According to EAM (force field), AgCu4 (C2/m) has a cell volume (Z = 2) of 130.4 Å³. At the r²SCAN level, Hf3InC (Cmcm) shows a volume of the conventional unit cell of 365.1 Å³ and a number of formula units Z of 4. According to GGA-PBEsol, Cu6Sn5 (C2/m) has a unit cell volume (44 atoms) of 769.1 Å³ and a volume per atom of 17.48 Å³. At the GGA-PBEsol level, Ge2Si6Ta2VW (I4mm) shows a unit cell volume (24 atoms) of 338.6 Å³ and a volume per atom of 14.11 Å³. According to GGA-PBE, C3Ta2V (P-3m1) has a unit cell volume (6 atoms) of 63.29 Å³. At the r²SCAN level, As5Cr3EuTi (P63mc) shows a volume of the unit cell (20 atoms) of 390.0 Å³. At the GGA-PBEsol level, AlCuNiRh (Pmm2) shows a unit-cell volume (Z = 1) of 48.89 Å³. According to r2SCAN, at 300 K with vibrations, L12 Al3Sc has a volume of the unit cell (Z = 1) of 69.16 Å³. At the vdW-DF-cx level, BiAsS2 (P3m1) shows a volume of the unit cell (Z = 3) of 287.8 Å³. At the r²SCAN level, ScNi2Al (Fm-3m) shows a unit cell volume of 216.8 Å³, a number of atoms in the cell of 16 and a volume per atom of 13.55 Å³. At the GGA-PBEsol level, AsGa3P2 (C222) shows a unit-cell volume of 513.2 Å³ and a number of atoms in the cell of 24. According to GGA-PBE, CuAu-ordered AsGa2P (P-4m2) has a cell volume of 89.57 Å³ and a number of formula units Z of 1. At the r2SCAN+rVV10 level, S3SnTi (P-31m) shows a volume of the conventional unit cell of 285.2 Å³ and a number of atoms in the cell of 10. According to r²SCAN, IrLu2Pt (P4/mmm) has a unit-cell volume (Z = 1) of 76.56 Å³. At the GGA-PBEsol level, Cu3PS4 (Pmn21) shows a unit cell volume of 268.2 Å³, a number of formula units Z of 2 and a volume per atom of 16.76 Å³. According to GGA-PBEsol, SrC2-II (C2/c) has a cell volume V of 223.9 Å³, a number of formula units Z of 4 and a volume per atom of 18.66 Å³. According to r²SCAN, CeRh2Au (P4/mmm) has a conventional cell volume of 69.68 Å³ and a number of atoms in the cell of 4. At the GGA-PBEsol level, Pb3SeTe2 (I4/mmm) shows a cell volume V of 381.9 Å³ and a number of formula units Z of 2. At the GGA-PBEsol level, CdNdPd (P-62m) shows a unit cell volume (Z = 3) of 200.3 Å³. According to PBE0, F6TiV (Fm-3m) has a unit-cell volume (32 atoms) of 482.6 Å³. At the GGA-PBE level, chalcopyrite AgGaS2 (I-42d) shows a unit-cell volume (Z = 4) of 357.4 Å³ and a volume per atom of 22.34 Å³. According to r²SCAN, GeZr2 (I4/mcm) has a unit cell volume (12 atoms) of 240.5 Å³ and a volume per atom of 20.04 Å³. At the PET-MAD-S 1.6 (machine-learned potential) level, Ir21B6Sn2 (Fm-3m) shows a cell volume (116 atoms) of 1514 Å³. At the r2SCAN+D3(BJ) level, Sb2Se2Te (R-3m) shows a unit cell volume (hexagonal axes, 15 atoms) of 431.0 Å³. According to GGA-PBE, BCsSe3 (P21/c) has a cell volume V (20 atoms) of 618.5 Å³. At the SevenNet-l3i5 (machine-learned potential) level, Ru2Ti (I4/mcm) shows a conventional cell volume of 181.4 Å³, a number of formula units Z of 4 and a volume per atom of 15.11 Å³. At the r²SCAN level, AsLiPd6 (P4/mmm) shows a unit cell volume of 117.5 Å³, a number of atoms in the cell of 8 and a volume per atom of 14.69 Å³. According to LDA+U, Mg6O8Si (Fm-3m) has a unit-cell volume of 557.7 Å³ and a number of formula units Z of 4. According to r2SCAN+U, grattarolaite (Fe3O7P) has a cell volume (hexagonal axes) of 383.8 Å³ and a number of atoms in the cell of 33. At the SOGGA level, Br4Cl4CsFr3 (Amm2) shows a unit cell volume (24 atoms) of 981.0 Å³ and a volume per atom of 40.88 Å³. According to r2SCAN+rVV10, Na2O2 (Immm) has a unit cell volume (8 atoms) of 101.8 Å³. At the GGA-PBE level, Hg3Pb3S2Se4 (P4mm) shows a unit cell volume (Z = 1) of 317.1 Å³.